DFT results

Tl₂VBr₄ (space group Pbam) / DFT-HSE06 / sizes of the largest moments within atomic spheres (V): 2.59 μB
PtAuIn2 (space group P-3m1) / DFT-r2SCAN / mean Bader basin volume (Pt): 23.3 Å³ / mean Bader basin volume (Au): 24.4 Å³ / mean Bader basin volume (In): 18.9 Å³
Cr3Si (space group Pm-3n), -3.6% biaxial strain in the (001) plane / DFT-HSE06 (remark: without LO-TO splitting) / highest zone-center phonon frequency: 508 cm⁻¹
cubic yttrium sesquioxide (space group Ia3̄) / derived from HSE06, and from the study of doping limits (r2SCAN, against HSE06's band edges) / span between the two doping limits: 4.99 eV
pekovite (SrSi₂B₂O₈) / DFT-r2SCAN / thermal pressure at 300 K (a): 1.3 MPa/K / thermal pressure at 300 K (b): 1.8 MPa/K / thermal pressure at 300 K (c): 1.1 MPa/K
Ba₂Ag₂NiO₂Se₂ (space group I4/mmm) / DFT-r2SCAN / percent change of axes for 1 percent of volume (a): 0.18 / percent change of axes for 1 percent of volume (c): 0.64
TiSn9O20 (space group C2/m), neutral Ti vacancy, Ti-rich / DFT-r2SCAN / change of net moment: 0.0 μB
Sr₂ErReO₆ (space group Fm3̄m) / DFT-r2SCAN / mean Bader charge (Sr): 1.64 e / mean Bader charge (Er): 2.13 e / mean Bader charge (Re): 2.60 e / mean Bader charge (O): -1.34 e
CsKIn2O2 (space group Cm) / DFT-HSE06 / volume: 26 Å³ per atom
VNi₂B₄ (space group Immm) / DFT-r2SCAN / states at the Fermi level: 0.50 per eV per atom
CdPI (space group Cmcm) / r2SCAN+D3(BJ) / formation energy: -0.4 eV per atom
Hf2ZnSi (space group P21/m) / DFT-r2SCAN / shear modulus: 89.8 GPa / Young's modulus: 223 GPa / Poisson ratio: 0.24 / density: 10.6 g/cm³ / hydrostatic bulk modulus: 142 GPa / universal anisotropy index: 0.69
K-phase YSiO₂N(110) (space group C2/c), N termination above Si / DFT-r2SCAN / filled surface states above valence top: 0.70 eV / empty surface states below conduction bottom: 0.67 eV / tensile surface stress averaged over directions: 0.4 N/m
LaScRuSi₂ (space group I4̄m2) / DFT-r2SCAN / mean interband ε2 from 800 to 2500 nm: 22
Ca₂CuUS₅ (space group Cmc2₁) / DFT-r2SCAN / net magnetic moment: 0.0 μB per atom
Sc₄RhIn₁₂ (space group Im3̄m) / DFT-r2SCAN / bulk modulus: 73 GPa
Tl₂YBiSe₄ (space group P2/m) / r2SCAN+rVV10 / nearest neighbours (Y–Se): 2.88 Å / nearest neighbours (Bi–Se): 2.94 Å / nearest neighbours (Tl–Se): 3.24 Å
Co₆ZnGaGe₄ (space group P6/mmm) / DFT-PBEsol / lowest optical phonon at the zone centre (negative if imaginary): 62.30 cm⁻¹
Ga₂Sn₂S₅ (space group Pna2₁) / optB88-vdW / computed least direct gap: 1.72 eV
ScTi2N (space group Cmmm), (110) surface, ending in Sc over Ti and, on the other side, ending in Ti over N / DFT-r2SCAN / mean surface energy: 1.99 J/m² / mean tensile surface stress averaged over directions: 0.9 N/m
Ti₂Cr (space group Cmcm) / DFT-r2SCAN / states at the Fermi level per eV per atom of its element (Ti 3d): 0.70 / states at the Fermi level per eV per atom of its element (Cr 3d): 0.41
Ge₂SiC (space group P4̄m2), under an applied pressure of 6 GPa / GFN1-xTB (tight binding) / density of states within about 0.2 eV of the Fermi level: 0.096 states/eV per atom
Sm2GaSbO7 (space group Imma) / DFT-r2SCAN / volume: 13 Å³ per atom
2H-WSe2 (space group P63/mmc), O on Se's site next to O on Se's site / DFT-HSE06 / binding energy (positive if they attract) (Fermi level at the valence band's top): 0.33 eV / binding energy (positive if they attract) (Fermi level at mid-gap): 0.33 eV / binding energy (positive if they attract) (Fermi level at the conduction band's bottom): 0.33 eV / binding energy (positive if they attract) (between neutral defects): 0.33 eV
AgZnNiF₆ (space group C2/c) / r2SCAN+U / shear modulus: 25.7 GPa / Young's modulus: 69.5 GPa / Poisson ratio: 0.35 / density: 5.08 g/cm³ / hydrostatic bulk modulus: 73.5 GPa / universal anisotropy index: 0.72
Bi₄Ge₃O₁₂ (100)/AlGa₃N₄ (010) [wurtzite (11-20)] interface / r2SCAN+rVV10 / work of separation: 1.51 J/m² / shortest distance across: 1.79 Å
LaHfF₇ (space group P2₁) / DFT-r2SCAN / electronic permittivity: 2.19 / ionic permittivity: 5.50 / refractive index: 1.48 / birefringence: 0.009 / reflectance below the gap: 0.037 / electronic polarisability: 10.5 Å³ per formula unit
Ta₂NbRu (space group P4/mmm) / PBEsol+DMFT / largest lasting moment of a d shell in the paramagnet: 0.076 μB / largest instantaneous moment of a d shell: 1.709 μB / mass enhancement of the quasiparticles: 1.065
HgAuBr₄ (space group C2/c) / r2SCAN+rVV10 / mean electron effective mass: 3.30 electron masses
Fe₄Rh₂Ir₃ (space group C2/m) / DFT-r2SCAN (remark: metallic, and in good metals electrons carry most of the heat) / bulk over shear modulus: 2.05 / longitudinal sound speed: 5.34 km/s / transverse sound speed: 2.90 km/s / mean sound speed: 3.23 km/s / Debye temperature: 406 K / minimum lattice thermal conductivity: 1.1 W/(m K)
C₄H₁₂FeN₁₀S₄ (space group P1̄) / r2SCAN+rVV10 / field gradient Vzz (Fe): 5.09 ×10²¹ V/m² / field gradient's asymmetry (Fe): 0.73
Mg3ZnTe4 (space group P-43m), N on Te's site, in the growth that favours it most / r2SCAN+rVV10 with HSE06 band edges (remark: further charges may be stable) / formation energy with Fermi level at valence band top (charge 0): 2.54 eV / formation energy with Fermi level at valence band top (charge -1): 2.94 eV